Calculated properties

* orthorhombic TcI2F2 (Immm, #71): r2SCAN+rVV10 unit cell volume (Z = 4) 462.6 Å³
* YZrSb (I4/mmm): WC unit cell volume (12 atoms) 295.0 Å³
* trigonal RuLa4CI2 (P-3m1, #164): r2SCAN unit cell volume 236.6 Å³, number of atoms in the cell 8, volume per atom 29.58 Å³
* BaCu2GeS4 (P3121): optB86b-vdW unit cell volume (24 atoms) 517.2 Å³
* tetragonal ordered K0.5Na0.5MgP (P4mm, #99): HSE06 unit cell volume (6 atoms) 139.9 Å³, volume per atom 23.31 Å³
* ZrAgGe2 (P4/nmm): PET-MAD-S 1.6 (machine-learned potential) unit cell volume (Z = 2) 144.7 Å³
* AlCu3 (Pmm2): PET-OMat-S (machine-learned potential) unit cell volume (4 atoms) 49.86 Å³
* tetragonal RuPdBaSi2 (I-4m2, #119): PBEsol unit cell volume (Z = 2) 199.6 Å³
* Ti4InAs3 (P63/mmc): PET-OMat-S (machine-learned potential) unit cell volume (16 atoms) 297.6 Å³
* B3 AgBr: r2SCAN unit cell volume 243.6 Å³, number of formula units Z 4
* tetragonal Ni2Gd3 (P-4c2, #116): PBE unit cell volume 463.6 Å³, number of formula units Z 4, volume per atom 23.18 Å³
* tetragonal PtNb (P4/nmm, #129): r2SCAN unit cell volume 66.16 Å³, number of formula units Z 2, volume per atom 16.54 Å³